First-principles data

GeLi<sub>2</sub>Se<sub>3</sub> (No. 44), -1% (001) biaxial strain by TM -> average in-plane stress (tensile positive) -0.518 GPa
Ag<sub>4</sub>Ba<sub>3</sub>Se<sub>6</sub>Sr (No. 8), biaxially strained by -1.5% in the (100) plane, cell otherwise fixed by DFT (r2SCAN) -> average in-plane stress (tensile positive) -1.755 GPa